Within r2SCAN+rVV10, Ce₂CaBr₆ (C2/m, no. 12) is found to have an energy above hull of 31 meV/atom, a cohesive energy of 4.25 eV/atom and a density of 4.46 g/cm³.
Cs₂AgC₂O₆ (C2/m, no. 12) was studied in r2SCAN meta-GGA, where its energy above hull equals 0.0 meV/atom, its cohesive energy equals 4.81 eV/atom and its density equals 4.10 g/cm³.
NpCeBr₆ (C2/m, no. 12) was studied in r2SCAN+rVV10, where its energy above hull equals 99 meV/atom, its cohesive energy equals 4.24 eV/atom and its density equals 4.89 g/cm³.
FrLu3F10 (P3m1) was studied in r2SCAN meta-GGA, where its energy above hull equals 0.0 meV/atom, its density equals 6.61 g/cm³ and its formation energy with spin-orbit coupling equals -4.185 eV/atom.
Within r2SCAN+rVV10, PbSbSe₂F (P4/nmm, no. 129) is found to have an energy above hull of 6 meV/atom, a cohesive energy of 3.49 eV/atom, a density of 7.08 g/cm³ and a formation energy with spin-orbit coupling of -0.984 eV/atom.
Within r2SCAN+rVV10, Rb₆O₂Se (P31m, no. 157) is found to have an energy above hull of 33 meV/atom, a cohesive energy of 2.63 eV/atom and a density of 3.82 g/cm³.
CuErSrTe₃ (Cmcm, no. 63) was studied in r2SCAN+rVV10 (remark: 4f levels left out), where its energy above hull equals 0.0 meV/atom, its density equals 6.71 g/cm³ and its formation energy with spin-orbit coupling equals -1.389 eV/atom.
Within r2SCAN+rVV10, PaNaCsS₃ (P2₁/m, no. 11) is found to have an energy above hull of 70 meV/atom, a cohesive energy of 4.68 eV/atom, a density of 4.31 g/cm³ and a formation energy with spin-orbit coupling of -1.674 eV/atom.